rhombohedral BaTiO₃ [R3m] by the study of doping limits (r²SCAN, against HSE06's band edges) → p-type Fermi-level pinning energy above the valence-band maximum 1.06 eV, n-type doping limit below the conduction band minimum -0.58 eV, minimum of the electron and hole doping limits -0.58 eV
Sn2O(CN2) [Pccn] by the study of doping limits (r²SCAN+rVV10, against HSE06's band edges) → p-type Fermi-level pinning energy above the valence-band maximum -0.19 eV
Cu2BeGeS4 [I-4] by the study of doping limits (r²SCAN, against HSE06's band edges) → p-type Fermi-level pinning energy above the valence-band maximum 0.08 eV, n-type doping limit below the conduction band minimum 1.019 eV
NaZn2AlTe4 [I-4] by the study of doping limits (r²SCAN, against HSE06's band edges) → p-type Fermi-level pinning energy above the valence-band maximum 1.02 eV, n-type doping limit below the conduction band minimum 0.39 eV, minimum of the electron and hole doping limits 0.39 eV
B3 AlP by the study of doping limits (r²SCAN, against HSE06's band edges) → p-type Fermi-level pinning energy above the valence-band maximum -0.06 eV, n-type doping limit below the conduction band minimum -1.05 eV, max(n-type doping limit below CBM, p-type doping limit above VBM) -0.06 eV